According to HSE06+SOC, negative charge carriers (e⁻) in tetragonal O6RhSbSn in P4_2nm, no. 102 has a maximum power factor divided by relaxation time at 300 K with a Seebeck coefficient magnitude of at least 100 μV/K of 2.4 ×10¹⁰ W/(m K² s) and a maximum power factor divided by relaxation time at 600 K with a Seebeck coefficient magnitude of at least 100 μV/K of 15 ×10¹⁰ W/(m K² s).